Simulation summary

Task: estimate the HSE06 result for MgCa2S3 in Immm.
Answer: volume of the conventional unit cell (12 atoms) 255.4 Å³ and volume per atom 21.29 Å³

Task: estimate the MS2 result for potassium tribromide in R-3m.
Answer: unit-cell volume (hexagonal axes, Z = 3) 565.5 Å³ and volume per atom 47.13 Å³

Q: What does HISS give for ordered Mg0.25Zn0.75Te in P-43m?
A: The unit cell volume (8 atoms) is 237.8 Å³.

Q: What does r2SCAN+rVV10 give for GeSbCl in P3m1?
A: The cell volume (3 atoms) is 92.25 Å³.

Q: What does r2SCAN give for SnSiN2 in Cmce?
A: The unit-cell volume is 491.8 Å³, the number of formula units Z is 8 and the volume per atom is 15.37 Å³.

Task: estimate the r2SCAN+rVV10 result for PtNi2B in Cmcm.
Answer: unit cell volume 165.4 Å³, number of formula units Z 4 and volume per atom 10.34 Å³

Q: What does PET-OMat-S (machine-learned potential) give for RuIn3 in P42/mnm?
A: The unit cell volume is 369.7 Å³, the number of atoms in the cell is 16 and the volume per atom is 23.10 Å³.

Q: What does Stillinger-Weber (force field) give for Cd3HgS2Te2 in R3m?
A: The unit cell volume (hexagonal axes) is 697.3 Å³ and the number of formula units Z is 3.